Compound & Space group & Functional & Result \\
\hline
TaNb$_2$Mo$_3$ & P4/mmm & HSE & unit cell volume (6 atoms) 98.72 Å³ \\
Zr3O & R32 & SevenNet-0 (machine-learned potential) & unit cell volume (hexagonal axes, 48 atoms) 877.5 Å³ \\
TlPF$_6$ & R$\bar{3}$ & r²SCAN+rVV10 & unit cell volume (hexagonal axes) 329.0 Å³; number of atoms in the cell 24 \\
Rb2PaBr2Cl4 & I4/mmm & r²SCAN+rVV10 & volume of the conventional unit cell 586.4 Å³; number of atoms in the cell 18 \\
CsAgO$_2$ & C2/c & GGA-PBEsol & volume of the conventional unit cell 383.4 Å³; number of atoms in the cell 16; volume per atom 23.96 Å³ \\
HgAl2 & Fm-3m & HSE12+SOC & unit-cell volume 239.4 Å³; number of formula units Z 4; volume per atom 19.95 Å³ \\
Ga$_2$Sn$_5$S$_{11}$ & P$\bar{3}$m1 & r²SCAN & conventional cell volume 428.8 Å³; number of atoms in the cell 18 \\
ScAlBi$_2$ & R3m & GGA-PBE & unit cell volume (hexagonal axes, 12 atoms) 429.4 Å³ \\
As$_3$Te$_4$ & C2/m & rVV10 & conventional cell volume 409.9 Å³; number of atoms in the cell 14 \\
ZnO & F$\bar{4}$3m & PBE+D3(BJ) & volume of the conventional unit cell (8 atoms) 97.01 Å³; volume per atom 12.13 Å³ \\
Hf5Ge3 & P63/mcm & r²SCAN & cell volume V (Z = 2) 302.4 Å³ \\
Sn$_2$SeSC$_2$N$_2$F$_2$ & Pmn2$_1$ & rev-vdW-DF2 & unit cell volume (Z = 2) 400.2 Å³; volume per atom 20.01 Å³ \\